| formula | symmetry | case | theory | remark | result |
|---|---|---|---|---|---|
| Li$_{3}$AuS$_{2}$ | Ibam, #72 | electrons as charge carriers | r2SCAN+SOC | - | Seebeck coefficient at 900 K (doping 1e+18 per cm³) -586 μV/K; Seebeck coefficient at 900 K (doping 1e+19 per cm³) -388 μV/K; Seebeck coefficient at 900 K (doping 1e+20 per cm³) -199 μV/K; Seebeck coefficient at 900 K (doping 1e+21 per cm³) -52 μV/K |
| Rb2U2O7 | P21/c | electrons | r2SCAN+SOC | - | Seebeck coefficient at 900 K (doping 1e+18 per cm³) -719 μV/K; Seebeck coefficient at 900 K (doping 1e+19 per cm³) -522 μV/K; Seebeck coefficient at 900 K (doping 1e+20 per cm³) -324 μV/K; Seebeck coefficient at 900 K (doping 1e+21 per cm³) -133 μV/K |
| Sr$_{3}$B$_{6}$O$_{11}$F$_{2}$ | P2$_{1}$, #4 | electrons as charge carriers | HSE06+SOC | - | Seebeck coefficient at 900 K (doping 1e+18 per cm³) -571 μV/K; Seebeck coefficient at 900 K (doping 1e+19 per cm³) -374 μV/K; Seebeck coefficient at 900 K (doping 1e+20 per cm³) -187 μV/K |
| Ga$_{4}$SbAs$_{3}$ | P-43m, #215 | p-type conduction | r2SCAN+SOC | The undoped crystal's own electrons and holes change the coefficient by 10 μV/K or more up to 10¹⁸ per cm³ at 600 K and up to 10¹⁹ at 900 K, and the second set's often at heavier doping and lower temperature too. Those values, of which some even have their sign reversed, hang on the gap, and on giving electrons and holes the same relaxation time. r2SCAN usually makes a gap too narrow. HSE06 gives these bands a gap of 0.69 eV | Seebeck coefficient at 900 K (doping 1e+18 per cm³) -39 μV/K; Seebeck coefficient at 900 K (doping 1e+19 per cm³) 341 μV/K; Seebeck coefficient at 900 K (doping 1e+20 per cm³) 216 μV/K; Seebeck coefficient at 900 K (doping 1e+21 per cm³) 92 μV/K |
| Sn$_{2}$WO$_{5}$ | P2$_{1}$/c, #14 | p-type conduction | hybrid DFT (HSE06) | - | Seebeck coefficient at 900 K (doping 1e+18 per cm³) 776 μV/K; Seebeck coefficient at 900 K (doping 1e+19 per cm³) 578 μV/K; Seebeck coefficient at 900 K (doping 1e+20 per cm³) 379 μV/K; Seebeck coefficient at 900 K (doping 1e+21 per cm³) 180 μV/K |
| Lu(SeO3)F | P21/m | electrons | r2SCAN+SOC | - | Seebeck coefficient at 900 K (doping 1e+18 per cm³) -716 μV/K; Seebeck coefficient at 900 K (doping 1e+19 per cm³) -518 μV/K; Seebeck coefficient at 900 K (doping 1e+20 per cm³) -322 μV/K; Seebeck coefficient at 900 K (doping 1e+21 per cm³) -142 μV/K |
| titanite-type CaAlSiO$_{4}$F | - | electrons as charge carriers | HSE06+SOC | - | Seebeck coefficient at 900 K (doping 1e+18 per cm³) -542 μV/K; Seebeck coefficient at 900 K (doping 1e+19 per cm³) -345 μV/K; Seebeck coefficient at 900 K (doping 1e+20 per cm³) -162 μV/K |
| delafossite CuGaO2 | R-3m | electrons | r2SCAN+SOC | - | Seebeck coefficient at 900 K (doping 1e+18 per cm³) -543 μV/K; Seebeck coefficient at 900 K (doping 1e+19 per cm³) -352 μV/K; Seebeck coefficient at 900 K (doping 1e+20 per cm³) -168 μV/K |
| Fe(C$_{4}$H$_{4}$N$_{8}$)(SCN)$_{2}$·2H$_{2}$O | P-1, #2 | electrons as charge carriers | r2SCAN+SOC | The undoped crystal's own electrons and holes change the coefficient by 10 μV/K or more up to 10¹⁹ per cm³ at 600 K and up to 10²⁰ at 900 K, and the second set's often at heavier doping and lower temperature too. Those values hang on the gap, and on giving electrons and holes the same relaxation time. r2SCAN usually makes a gap too narrow; The electrons are so heavy that they may hop rather than move in bands, which the calculation assumes | Seebeck coefficient at 900 K (doping 1e+19 per cm³) -59 μV/K; Seebeck coefficient at 900 K (doping 1e+20 per cm³) -266 μV/K; Seebeck coefficient at 900 K (doping 1e+21 per cm³) -139 μV/K |
| InTaO$_{4}$ | Cmmm, #65 | p-type conduction | r2SCAN+SOC | - | Seebeck coefficient at 900 K (doping 1e+18 per cm³) 767 μV/K; Seebeck coefficient at 900 K (doping 1e+19 per cm³) 569 μV/K; Seebeck coefficient at 900 K (doping 1e+20 per cm³) 374 μV/K; Seebeck coefficient at 900 K (doping 1e+21 per cm³) 205 μV/K |
| Ge$_{2}$OF$_{4}$ | Cc, #9 | electrons as charge carriers | HSE06+SOC | - | Seebeck coefficient at 900 K (doping 1e+18 per cm³) -708 μV/K; Seebeck coefficient at 900 K (doping 1e+19 per cm³) -510 μV/K; Seebeck coefficient at 900 K (doping 1e+20 per cm³) -312 μV/K; Seebeck coefficient at 900 K (doping 1e+21 per cm³) -123 μV/K |
| Zn3Al2Te6 | R3 | holes | r2SCAN+SOC | - | Seebeck coefficient at 900 K (doping 1e+18 per cm³) 654 μV/K; Seebeck coefficient at 900 K (doping 1e+19 per cm³) 456 μV/K; Seebeck coefficient at 900 K (doping 1e+20 per cm³) 261 μV/K; Seebeck coefficient at 900 K (doping 1e+21 per cm³) 93 μV/K |